Calculated properties

We ran r²SCAN on Sc4Sb3Se [Cmmm] (-0.5% biaxial strain in the (001) plane) and found that its distance from selenium to the furthest atom in its first coordination sphere is 2.862 angstrom and its strain along the (001) plane normal is 0.356 %.